{"formula": "Al2O3", "sg": "R3m", "xc": "PET-MAD-S 1.6 (machine-learned potential)", "unit cell volume (hexagonal axes) [Å³]": 135.9, "number of formula units Z": 3}
{"formula": "ScCr3S6", "sg": "R3", "xc": "DFT-r2SCAN", "unit cell volume (hexagonal axes, Z = 3) [Å³]": 542.7, "volume per atom [Å³]": 18.09}
{"formula": "ZrWAg", "sg": "P4/nmm", "xc": "DFT-HSE06", "volume of the conventional unit cell [Å³]": 109.5, "number of atoms in the cell": 6}
{"formula": "pyrite-type PtP2", "sg": "Pa-3", "xc": "DFT-PBEsol", "cell volume [Å³]": 184.6, "number of atoms in the cell": 12}